Q: What does r²SCAN give for FeGe2 (iron digermanide) (space group I4/mcm)?
A: The net magnetic moment is 0.00 μB per atom.

Q: What does r²SCAN+U give for SrLa2CoO6 (space group Cmc2_1)?
A: The net magnetic moment is 0.00 μB per atom.

Q: What does LAK give for Pb2MnO4 (space group P-42_1c) (remark: in its own antiferromagnetic order)?
A: The net magnetic moment is 0.00 μB per atom.

Q: What does r²SCAN give for Hf6MnBi2 (space group P-62m)?
A: The net magnetic moment is 0.00 μB per atom.